First-principles data

We ran r²SCAN+D3(BJ)-ATM on Be2PN3 (Cmc21) and found that its formation energy is -1.21 eV per atom.